DFT results

CaCu₅ (P6/mmm, hexagonal) by r²SCAN → formation energy per atom -0.12 eV atom⁻¹
MoNi₄ (I4/m, tetragonal), (001)-plane biaxial strain: +3% by r²SCAN → lowest ω_opt(Γ) (< 0 if imaginary) 194.3 1/cm
CrRu₆Al₅ (Cmmm, orthorhombic) by r²SCAN → partial DOS of Cr 3d states at E_F per eV and Cr atom 0.54, partial DOS of Ru 4d states at E_F per eV and Ru atom 0.87, partial DOS of Al 3p states at E_F per eV and Al atom 0.10
K2BrClF8 (Immm) by r²SCAN → magnitude of the Br quadrupole coupling constant 1173 MHz, max. NQR freq. (Br) 587 MHz, electric field gradient V_zz at Cl -77.3 ×10²¹ V/m², η_Q(Cl) 0.00, magnitude of the Cl quadrupole coupling constant 153 MHz, max. NQR freq. (Cl) 76.4 MHz
ZnP₃ (Pmmn, orthorhombic), at a temperature of 600 K by r²SCAN → upper cut-off frequency enclosing 50% of the integrated spectral thermal conductivity κ(ω) for 100 nm grains 80 1/cm, upper cut-off frequency enclosing 90% of the integrated spectral thermal conductivity κ(ω) for 100 nm grains 178 1/cm
Ti₄Ru₅Al (P4/mmm, tetragonal), 99Ru Mössbauer parameters by r²SCAN → average isomer shift relative to Ru metal -0.06 mm/s
LiHfZrRh₂CuSn₂ (R3m, rhombohedral), temperature: 300, mass of: Hf, mass: 91.2 by Boltzmann equation in r²SCAN+rVV10, with Hf's mass set to 91.2 → orientation-averaged phonon thermal conductivity at 300 K from the Boltzmann transport equation using r²SCAN and a modified mass for one element 2.22 W m⁻¹ K⁻¹, maximum directional κ_L at 300 K from the r2SCAN phonon Boltzmann transport equation with one element's mass modified 2.35 W m⁻¹ K⁻¹, lattice thermal conductivity along the least conductive direction at 300 K (BTE, r2SCAN, one element's atomic mass modified) 2.15 W m⁻¹ K⁻¹, ratio of maximum to minimum directional lattice thermal conductivity at 300 K from the Boltzmann transport equation with r2SCAN and an altered atomic mass for one element 1.09, direction-averaged κ_L at 300 K without isotope scattering (r2SCAN phonon BTE, modified atomic mass for one element) 2.23 W m⁻¹ K⁻¹, average phonon linewidth-to-frequency ratio at 300 K from the r2SCAN Boltzmann transport equation with the mass of one element modified 2.88 %
InGaPSb (R3m, rhombohedral) by HSE06 → DOS within ~0.2 eV of E_F 0.035 states/eV per atom
AgAl5Po8 (C2) by r²SCAN+rVV10 → ⟨V_Bader⟩(Ag) 26.1 Å³, ⟨V_Bader⟩(Al) 11.5 Å³, ⟨V_Bader⟩(Po) 48.9 Å³
Cs₂Cu₂US₄ (C2/m, monoclinic) by r²SCAN+rVV10 → hull distance 0.0 meV/atom, atomization energy per atom 4.44 eV atom⁻¹, density ρ 5.69 g/cm^3, formation energy with SOC -1.313 eV atom⁻¹
La₃RhPd₂In₂Sn (Amm2, orthorhombic) by r²SCAN → Drude plasma frequency 3.04 eV, v_F,rms 3.45 ×10⁵ m/s, ρ_0λ product 20.2 ×10⁻¹⁶ Ω m², ω_p,min 2.97 eV, largest principal value of ω_p 3.14 eV, ρ_0λ along the best axis 18.0 ×10⁻¹⁶ Ω m²
RhHf₂N₂ (I4/mmm, tetragonal) by r²SCAN (remark: metallic, and in good metals electrons carry most of the heat) → electronic thermal conductivity κ_e at 300 K estimated using the Wiedemann-Franz law 45 W m⁻¹ K⁻¹, bulk-to-shear modulus ratio 1.78, compressional wave velocity 5.97 km/s, sound velocity v_T (shear mode) 3.38 km/s, Debye velocity 3.76 km/s, θ_D 486 K, glass limit of κ_lat 1.3 W m⁻¹ K⁻¹
GdRuGa₃ (Pm3̄m, cubic) by r²SCAN → ⟨V_Bader⟩(Gd) 16.7 Å³, ⟨V_Bader⟩(Ru) 19.8 Å³, ⟨V_Bader⟩(Ga) 17.2 Å³
TiGaAl (P4/nmm, tetragonal) by r²SCAN → phonon-limited basal-plane resistivity at 300 K 33.01 uOhm cm, c-axis ρ_e-ph at 300 K 27.88 uOhm cm, EPC constant λ 0.380, mean free path of electrons at 300 K 6.073 nm
SnGeS2 (P21) by r²SCAN → volume 25.5 Å3/atom
Zr4NbC5 (I4/mmm) by r²SCAN → ω_max 693 1/cm, mean vibrational frequency 371 1/cm, equivalent Debye temperature for the first phonon frequency moment 713 K, max. phononic bandgap width 48 1/cm, zero-point energy (ZPE) 69.1 meV/atom, constant-volume specific heat capacity at 298 K 0.363 J g⁻¹ K⁻¹